triclinic C$_{11}$H$_{12}$ClN$_{3}$O (space group P$\bar{1}$)
functional: r2SCAN+rVV10 shifted to the HSE06 gap
refractive index at 589 nm (at 29° from a): 1.59
refractive index at 589 nm (at 9° from b): 2.00
refractive index at 589 nm (at 52° from c): 2.25

Ba3Y2O6 (space group I4/mmm)
functional: r2SCAN0
remark: without LO-TO splitting
highest zone-center phonon frequency: 588 cm-1